r2SCAN+rVV10 predicts that rubidium platinum iridium selenide (RbPt₂IrSe₆) (space group C2/m) has a total magnetic moment of 0.00 μB/formula unit.

PBE0 gives LiLuO2 (space group Pmmn) a net magnetic moment of 0.00 μB per formula unit.